Au3Ni4Co (No. 65) by DFT-LDA (remark: another spin order may be lower) -> total magnetic moment per formula unit 3.72 μB
Fe4UC4 (No. 87) by r2SCAN meta-GGA (remark: another spin order may be lower) -> magnetic moment 5.68 μB per formula unit